Simulation summary

r²SCAN+U run on Pb2CoWO6 (No. 12) finished: second-order elastic constant C44 = 22.8 GPa, second-order elastic constant C55 = 47.8 GPa, second-order elastic constant C66 = 44.1 GPa, second-order elastic constant C15 = -16.6 GPa, second-order elastic constant C25 = 5.9 GPa, second-order elastic constant C35 = 3.3 GPa
DFT (r2SCAN) run on ZnGa2SeS3 (No. 1) finished: maximum longitudinal piezoelectric modulus e = 0.18 C/m², maximum longitudinal piezoelectric strain constant = 1.9 pC/N, maximum shear piezoelectric coefficient d = 3.0 pC/N, absolute value of the hydrostatic piezoelectric charge coefficient = 0.3 pC/N, maximum g_33 over all directions = 25.0 mV m/N, maximum k_t² = 0.4 %
DFT (r2SCAN) run on CoAuSe2 (No. 194) finished: ρλ figure of merit along the worst transport axis = 574 ×10⁻¹⁶ Ω m²
DFT (r2SCAN) run on Ho3S2(01-18) (No. 166) finished: work function Φ = 2.8 eV
r²SCAN+rVV10 with HSE06 band edges run on GaTeF (No. 6), cobalt at the gallium position, Wyckoff site 1b, x = 0.14, y = 0.5, z = 0.52 finished: full width at half maximum of the emission band at 300 K for electron capture at charge 0 = 0.39 eV
r²SCAN+U run on NaCoMnCl6 (No. 15) finished: ΔE_hull = 12 meV atom⁻¹, ρ = 2.78 g/cm3
HSE06+BSE run on GeH3Cl (Cmc21), at 1 GPa finished: binding energy E_bind of the lowest momentum-direct exciton = 1.198 eV, photon energy of the first optically allowed exciton resonance = 4.986 eV, n_BSE(589 nm) = 1.919
DFT (r2SCAN) run on EuZn2Sn2 (P4/nmm), neutral Sn vacancy (5-fold site), 30-atom cell finished: N(E) within ~0.4 eV of E_F = 0.945 states/eV per atom, spin polarisation near the Fermi level = 71.50 %, total spin moment m_s of the cell = 41.85 Bohr magnetons, highest spin magnetic moment among all atomic sites = 6.948 Bohr magnetons